## Ag$_{2}$MnN$_{2}$ (P-3m1)
PW91 results
remark: another spin order may be lower
magnetic moment per formula unit: 2.50 μB